First-principles data

Task: estimate the r2SCAN+U result for Na2BaMn(PO4)2 (space group P-3m1).
Answer: cell volume V 178.9 Å³ and number of atoms in the cell 14

Q: What does r2SCAN meta-GGA give for F5MnNa (space group #15)?
A: The unit-cell volume is 373.2 Å³, the number of atoms in the cell is 28 and the volume per atom is 13.33 Å³.